When NaCd<sub>4</sub>P<sub>3</sub> (space group R-3m, no. 166) is calculated with GW (G0W0@r²SCAN), the QP weight at the VBM is 0.73 and the Z(CBM) is 0.75. We ran GW (G0W0@r²SCAN+U) on Ruddlesden–Popper Sr<sub>4</sub>Cr<sub>3</sub>O<sub>10</sub> and found that its QP weight at the VBM is 0.67 and its Z(CBM) is 0.64. When MgCd3O4 (space group P-43m) is calculated with GW (G0W0@r²SCAN), the QP weight at the VBM is 0.71, the Z(CBM) is 0.80, the computed E<sub>g</sub>^SOC is 1.95 eV and the computed lowest direct bandgap including spin-orbit interaction is 1.95 eV. We ran GW (G0W0@r²SCAN) on Lu<sub>2</sub>O<sub>2</sub>(O<sub>2</sub>) (space group C2/m, no. 12) and found that its QP weight at the VBM is 0.78 and its Z(CBM) is 0.81. We ran GW (G0W0@r²SCAN) on perovskite YRuO<sub>3</sub> and found that its QP weight at the VBM is 0.67 and its Z(CBM) is 0.67. When ferropseudobrookite (FeTi<sub>2</sub>O<sub>5</sub>) is calculated with GW (G0W0@r²SCAN), the QP weight at the VBM is 0.57 and the Z(CBM) is 0.66.